First-principles data

Within r2SCAN, SrCa<sub>2</sub>SbN (No. 123) is found to have a ΔE<sub>f</sub> of -1.2 eV/atom. Within r2SCAN+rVV10, Si<sub>2</sub>AsP (No. 160) is found to have a ΔE<sub>f</sub> of -0.1 eV/atom. Mg<sub>7</sub>S<sub>5</sub>Se<sub>2</sub> (No. 166) was studied in HSE06 (remark: doubtful: it includes the strain energy of another functional's geometry), where its ΔE<sub>f</sub> equals -1.5 eV/atom. Within PBEsol, GaAlP<sub>2</sub> (No. 8) is found to have a ΔE<sub>f</sub> of -0.5 eV/atom. Within SevenNet-l3i5 (machine-learned potential), Mg2CrN3 (C2/c) is found to have a ΔE<sub>f</sub> of -0.7 eV/atom. Within r2SCAN, PdCu4Zn (C2/m) is found to have a ΔE<sub>f</sub> of -0.1 eV/atom. Within r2SCAN, NaCaIn2S4 (Imma) is found to have a ΔE<sub>f</sub> of -1.2 eV/atom. When FeBr2 (P-3m1) is measured, the formation enthalpy is -59.5 kcal/mol, or -0.86 eV/atom (298 K). FeBr2 (P-3m1) was studied in rVV10, where its ΔE<sub>f</sub> equals -0.4 eV/atom.